r2SCAN meta-GGA predicts that Ca6Si2O (space group P21/c) has an effective electron mass along c* of 0.33 m_e, a m$_e$*[100] of 0.62 m_e and an effective electron mass in the b direction of 0.65 m_e. r²SCAN+rVV10 gives monoclinic HgGe$_2$Br$_4$ (space group Cm, monoclinic) an effective electron mass at 18° to the a direction of 0.38 m_e, an effective electron mass in the b direction of 0.65 m_e and an electron effective mass along a direction 18° from the reciprocal axis c* of 1.7 m_e. r2SCAN meta-GGA predicts that α-AgI$_3$O$_8$ has an electron effective mass along [001] of 0.99 m_e, a m$_e$*[100] of 1.3 m_e and an effective electron mass in the b direction of 1.9 m_e. r²SCAN+rVV10 gives triclinic C$_{10}$H$_{19}$NO$_6$ (space group P1, triclinic) a conduction-band effective mass at 15° to the b direction of 1.9 m_e, an electron effective mass along a direction 14° from the reciprocal axis c* of 2.0 m_e and an effective electron mass at 8° to the a direction of 3.5 m_e.